Calculated properties

orthorhombic BaGe₆N₈ in Imm2, No. 44; r2SCAN; unit-cell volume: 415.2 Å³; number of formula units Z: 2; volume per atom: 13.84 Å³
MnAl2Si in P21/c; r2SCAN; unit-cell volume (16 atoms): 237.0 Å³